According to DFT-r2SCAN, Na4CdH6 (space group Cc) has an average Bader volume per Na atom of 10.9 Å3, an average Bader volume per Cd atom of 25.8 Å3 and an average Bader volume per H atom of 18.1 Å3. According to DFT-r2SCAN, MgPd6Sn (space group P4/mmm) has an average Bader volume per Mg atom of 5.5 Å3, an average Bader volume per Pd atom of 17.4 Å3 and an average Bader volume per Sn atom of 15.2 Å3. At the r2SCAN+rVV10 level, Y6BiSb2Te3 (space group C2/m) shows an average Bader volume per Y atom of 17.1 Å3, an average Bader volume per Bi atom of 43.0 Å3, an average Bader volume per Sb atom of 41.9 Å3 and an average Bader volume per Te atom of 41.8 Å3. According to DFT-r2SCAN, Y4NiIr2 (space group R-3m) has an average Bader volume per Y atom of 16.1 Å3, an average Bader volume per Ni atom of 20.1 Å3 and an average Bader volume per Ir atom of 35.5 Å3. At the r2SCAN+U level, MgNiPdF6 (space group P42nm) shows an average Bader volume per Mg atom of 4.6 Å3, an average Bader volume per Ni atom of 8.9 Å3, an average Bader volume per Pd atom of 14.6 Å3 and an average Bader volume per F atom of 13.3 Å3. According to DFT-r2SCAN, Ta3Nb2 (space group I4/mmm) has an average Bader volume per Ta atom of 18.6 Å3 and an average Bader volume per Nb atom of 17.2 Å3. At the r2SCAN+rVV10 level, C13H8Br2ClNO (space group P-1) shows an average Bader volume per C atom of 9.7 Å3, an average Bader volume per H atom of 5.9 Å3, an average Bader volume per O atom of 16.6 Å3, an average Bader volume per N atom of 13.9 Å3, an average Bader volume per Br atom of 36.6 Å3 and an average Bader volume per Cl atom of 30.8 Å3. According to DFT-r2SCAN, Na2Ca3Si3O10 (space group C2/c) has an average Bader volume per Na atom of 8.7 Å3, an average Bader volume per Ca atom of 12.3 Å3, an average Bader volume per Si atom of 2.8 Å3 and an average Bader volume per O atom of 17.3 Å3. According to DFT-r2SCAN, Sr2MgZn3 (space group Fmmm) has an average Bader volume per Sr atom of 21.9 Å3, an average Bader volume per Mg atom of 18.2 Å3 and an average Bader volume per Zn atom of 33.6 Å3. At the DFT-r2SCAN level, Mg4In7Sn (space group P-1) shows an average Bader volume per Mg atom of 8.9 Å3, an average Bader volume per In atom of 31.6 Å3 and an average Bader volume per Sn atom of 32.4 Å3. According to r2SCAN+U, BaMgVF7 (space group P21/c) has an average Bader volume per Ba atom of 23.4 Å3, an average Bader volume per Mg atom of 4.5 Å3, an average Bader volume per V atom of 7.8 Å3 and an average Bader volume per F atom of 13.6 Å3. At the DFT-r2SCAN level, Tm2Te4O11 (space group C2/c) shows an average Bader volume per Tm atom of 11.8 Å3, an average Bader volume per Te atom of 17.2 Å3 and an average Bader volume per O atom of 13.4 Å3.